DFT results

NaS4SnY (space group P2/c)
functional: HSEsol
unit cell volume (Z = 2): 343.1 Å³
volume per atom: 24.51 Å³

cubic LiTiRhPb (space group F$\bar{4}$3m)
functional: MS2
unit cell volume: 254.2 Å³
number of atoms in the cell: 16
volume per atom: 15.89 Å³

zinc-blende MoN
functional: PBE+rVV10L
unit cell volume (Z = 4): 99.66 Å³

L12 NbRh$_3$
functional: LDA
unit cell volume (Z = 1): 55.86 Å³
volume per atom: 13.97 Å³

tetragonal CIN (space group P4/nmm)
functional: LDA
unit cell volume: 152.2 Å³
number of atoms in the cell: 6

orthorhombic Ba$_6$Sr$_4$Mg$_2$Ga$_2$OsTa$_2$W$_3$O$_{30}$ (space group Immm)
functional: r²SCAN+U
unit cell volume: 1290 Å³
number of formula units Z: 2

tetragonal YGa$_2$AlN$_4$ (space group P$\bar{4}$2m)
functional: SevenNet-l3i5 (machine-learned potential)
unit cell volume: 105.4 Å³
number of formula units Z: 1
volume per atom: 13.17 Å³

Pb2Si3C5 (space group C2)
functional: PBEsol
unit cell volume: 262.2 Å³
number of formula units Z: 2
volume per atom: 13.11 Å³